Simulation summary

BeZnS2 in P3m1, #156 (uniaxial strain ∥ [0001]: +2%) was studied in LDA (VWN), where its harmonic mean of the directional hole effective masses equals 0.523 m_e. Zn4SSeTe2 in R3m, #160 was studied in GGA-PBE, where its harmonic mean of the directional hole effective masses equals 0.198 m_e. Within GGA-PBE, Al3P2As in P3m1, #156 is found to have a harmonic mean of the directional hole effective masses of 0.309 m_e, a polycrystalline shear modulus in the Voigt-Reuss-Hill approximation of 44.57 GPa, a polycrystalline Young's modulus (Hill) of 112.1 GPa, a single-crystal elastic constant C11 of 144.9 GPa and a single-crystal elastic constant C12 of 47.89 GPa. Within GGA-PBEsol, B4PN3 in P-43m, #215 is found to have a harmonic mean of the directional hole effective masses of 0.415 m_e, a polycrystalline shear modulus in the Voigt-Reuss-Hill approximation of 266.6 GPa, a polycrystalline Young's modulus (Hill) of 611.5 GPa, a maximum zone-centre vibrational frequency of the computational cell of 1161 cm-1, an enthalpy of mixing ΔH_mix from the F-43m end members BP and BN of 484.8 meV/atom and a Poisson's ratio (Voigt–Reuss–Hill average) of 0.147.